Computed values

[PBEsol+DMFT] MoCu3S4 [Ima2, orthorhombic]: γ = 9.112 mJ/(mol K²)
[PBEsol+DMFT] Pd6CuAs [I4/mmm, tetragonal], (100) surface, film thickness 4.0 Å: γ = 19.456 mJ/(mol K²)
[r2SCAN+rVV10] a-(Al0.51B0.49)2O3 (remark: a learned potential made the glass): phonon contribution to the entropy at 300 K = 1.54 k_B per atom, zero-point energy (ZPE) = 110 meV/atom
[PBEsol+DMFT] AuCoS2 [C2/c, monoclinic]: γ = 0.940 mJ/(mol K²)